Computed values

Q: What does r2SCAN with HSE06 band edges give for erbium replacing yttrium in orthorhombic YBO$_2$Se (space group #36)?
A: The unpaired electron count excluding 4f shells at charge +1 is 1 and the unpaired electron count excluding 4f shells at charge 0 is 0.00.

Q: What does r2SCAN with HSE06 band edges give for gadolinium replacing sodium in natrotantite (Ta$_4$Na$_2$O$_{11}$) (remark: further charges may be stable)?
A: The unpaired electron count excluding 4f shells at charge +2 is 0.00 and the unpaired electron count excluding 4f shells at charge +1 is 1.